RaHf(PO4)2 (C2/m, monoclinic) by r²SCAN => effective mass of electrons along the crystallographic b axis 0.76 m_0, electron effective mass at 15° from the normal to the ab plane 0.93 m_0, electron effective mass along a direction 15° from [100] 1.6 m_0
Pd2CuCd (P4/mmm, tetragonal), wavelength: 248, thickness: 10 by r²SCAN => CIELAB yellow-blue coordinate b* 4, chroma C* 4, planar-surface αs 35 %, T_vis (daylight, 10 nm thick film) 29 %, hyperbolic bandwidth 0.00 eV, difference in reflectivity between polarization directions at a wavelength of 248 nm 1 points
LuFe4Ge2 (Pnnm, orthorhombic) by r²SCAN => mean E_vac for a set of vacancies 1.62 eV
CdZn3Se4 (P-4m2, tetragonal), point defect Zn_{Cd}, at the defect's most favorable μ limit by r2SCAN+rVV10 with HSE06 band edges => formation energy in the 0 charge state with the Fermi level at the valence band maximum -0.02 eV
MnFeAlSi (Pmmm) by r²SCAN => aluminum electric field gradient (Vzz) -1.85 ×10²¹ V/m², ηQ(Al) 0.00, size of the Al NMR quadrupolar coupling CQ 6.55 MHz, highest zero-field quadrupole resonance frequency of the Al nuclei 1.97 MHz, silicon electric field gradient (Vzz) 1.32 ×10²¹ V/m², ηQ(Si) 0.37
Fr3Ru2O8 (R-3m) by r²SCAN => N(EF) including spin-orbit coupling 0.74 per eV per atom
Zn2B2O5 (P-1, triclinic) by r²SCAN => ΔHf -2.2 eV/atom
CaZn7O8 (P3m1), holes by r2SCAN+SOC => absolute Seebeck coefficient S(T = 300 K) at doping level N = 1e+18 cm⁻³ 672 μV/K, absolute Seebeck coefficient S(T = 300 K) at doping level N = 1e+19 cm⁻³ 474 μV/K, absolute Seebeck coefficient S(T = 300 K) at doping level N = 1e+20 cm⁻³ 286 μV/K, absolute Seebeck coefficient S(T = 300 K) at doping level N = 1e+21 cm⁻³ 126 μV/K
V3C (Cmcm, orthorhombic) by r²SCAN => carbon electric field gradient (Vzz) 1.09 ×10²¹ V/m², ηQ(C) 0.02
C6H8Cl6Cu2N4 (P-1, triclinic), -1.6% (001) biaxial strain by rVV10 (remark: not the ground state; doubtful: the gap is so narrow that the bands may be inverted) => mh* (harmonic average over directions) 1.485 m_0
Ba2ScFeO6 (Fm-3m, cubic) by LC-ωPBE (remark: not the ground state) => Voigt–Reuss–Hill shear modulus 109.4 GPa, aggregate Young's modulus Y (VRH) 270.8 GPa, elastic stiffness coefficient c11 297.4 GPa, elastic stiffness coefficient c12 108.9 GPa, elastic stiffness coefficient c44 120.8 GPa, largest atomic spin magnetic moment 2.581 Bohr magnetons
CaB12C2 (Imma) by r2SCAN shifted to the HSE06 gap => long-wavelength limit of the optical refractive index n∞ 2.73, high-frequency dielectric constant 7.45, refractive index n (λ = 589 nm) 2.84, optical anisotropy Δn in the long-wavelength limit 0.061, birefringence (λ = 589 nm) 0.075, direct absorption onset at α = 1 μm⁻¹ 3.53 eV
CaF2 (Fm-3m), interstitial F by r²SCAN (remark: the host may rearrange around F_i(+1)) => transition level ε(0/+1) measured from the VBM -0.15 eV
Pb3ZnSTe2Se (Pm, monoclinic), +2.4% [001] uniaxial strain by HSE => maximum distance from S to its first-shell neighbors 2.839 Å, mean ε_trans -0.667 %
Bi3SbAs4 (Pm-3m, cubic) by r2SCAN+rVV10 => cell volume per atom 26 Å³ per atom
RaYb2F8 (C2/m, monoclinic) by r²SCAN => energy of cohesion 5.31 eV/atom, mass density 7.79 g/cm3, formation energy with SOC -4.186 eV/atom
NaLuSb2O6 (R3, rhombohedral) by GAM => mh* (harmonic average over directions) 1.849 m_0
Rb3U2ZrSe6 (C2/m, monoclinic) by r2SCAN+rVV10 => per-atom electron population of the occupied Rb(4p) states 6.0, band center ε_4p − EF of occupied Rb states -12.61 eV, per-atom electron population of the occupied U(6d) states 2.1, per-atom electron population of the occupied U(5f) states 3.1, band center ε_5f − EF of occupied U states -0.73 eV, per-atom electron population of the occupied Zr(4d) states 2.7
BaLi3 (Pmmm) by GGA-PBEsol => density of states within about 0.2 eV of the Fermi energy 0.731 states/eV per atom, average Fermi velocity 3.834 10⁵ m/s, Voigt–Reuss–Hill shear modulus 7.94 GPa, aggregate Young's modulus Y (VRH) 19.23 GPa, intraband plasma frequency ωp (isotropic average) 3.563 eV, mean ρ0 × λ over crystal directions 17.47 10⁻¹⁶ Ω m²
hexagonal AuSn(10-11) grown on cubic AlAs(110) by r2SCAN+rVV10 (remark: this method failed a lab check: work of separation) => work of separation (WoS) 1.03 J m-2
KTcO(AsO4) (P-1, triclinic) by r²SCAN => largest atomic magnetic moment 1.41 Bohr magnetons, spontaneous magnetization 0.00 T, ferromagnetic stabilization energy relative to the lowest competing magnetic order -232.1 meV per magnetic atom
Bi3CrSe6 (P2_1/m, monoclinic) by r2SCAN+rVV10 shifted to the HSE06 gap => RI at 589 nm (vibration direction 31° from a) 4.24, index of refraction at 589 nm for light polarized 16° from the c-axis 4.57, refractive index at 589 nm for light polarized along b 4.61
SrO2 (I4/mmm, tetragonal) by PBE0 => total (electronic + ionic) dielectric constant 14
LuPt2Si2 (P4/nmm, tetragonal), (100) surface plane, terminated by LuPt2Si2 over LuPt2Si2 by r²SCAN => outward shift δz of outer Lu atoms with respect to mid-slab -0.22 Å, outward shift δz of outer Si atoms with respect to mid-slab 0.14 Å
Ga3AlN4 (P-43m, cubic), point defect H_{i} by DD-RSH-CAM => transition level ε(−1/+1) measured from the VBM 3.33 eV, transition level ε(−1/+1) measured down from the CBM 0.81 eV
AlN (F-43m, cubic), point defect Al_{N} by r2SCAN with HSE06 band edges (remark: further charges may be stable) => transition level ε(+3/+4) measured down from the CBM 2.35 eV, transition level ε(+2/+3) measured from the VBM 2.68 eV, transition level ε(+2/+3) measured down from the CBM 1.88 eV, transition level ε(+1/+2) measured from the VBM 3.48 eV, transition level ε(+1/+2) measured down from the CBM 1.08 eV, transition level ε(0/+1) measured from the VBM 3.87 eV
wurtzite-stannite Cu2CdGeS4 (Pmn2_1, orthorhombic) by r²SCAN (remark: signs depend on the cell's orientation) => d15 -5.5 pC/N, d24 -4.0 pC/N, d31 -1.7 pC/N, d32 -2.3 pC/N, d33 3.4 pC/N
K2CdBrCl3 (Immm) by r2SCAN+rVV10 shifted to the HSE06 gap => real part of the refractive index for E ∥ a at 589 nm 1.69, refractive index at 589 nm for light polarized along b 1.72, refractive index nc at 589 nm 1.69
CS2 (Pa-3), at 1.5 GPa by SevenNet-0+D3(BJ) (machine-learned potential) => cell volume per atom 25 Å³ per atom
B2 AlPt (Pm-3m) by LDA => bulk modulus B0 212 GPa
Y3Fe4Al2 (P-1, triclinic) by r²SCAN => calculated band gap 0.0 eV
CaInAlCl5F (P1, triclinic) by r²SCAN => calculated band gap 4.3 eV